According to r2SCAN+rVV10, Ta₂N(10-10)/4H SiC(11-20) (remark: this method failed a lab check: work of separation) has a work of interfacial separation of 3.87 J/m².
At the r2SCAN+rVV10 level, ScAs(100)/BeSe(100) (remark: this method failed a lab check: work of separation) shows a work of interfacial separation of 0.64 J/m².
According to r2SCAN+rVV10, HfN(100)/fcc Co(100) has a work of interfacial separation of 3.14 J/m², a smallest cross-interface atomic separation of 2.19 angstrom and a Φ(HfN) − Φ(Co) of -2.04 eV.
At the r2SCAN+rVV10 level, Hf₂Ge(211)/WC(10-10) shows a work of interfacial separation of 4.29 J/m², a smallest cross-interface atomic separation of 1.98 angstrom and a Φ(Hf₂Ge) − Φ(WC) of -1.22 eV.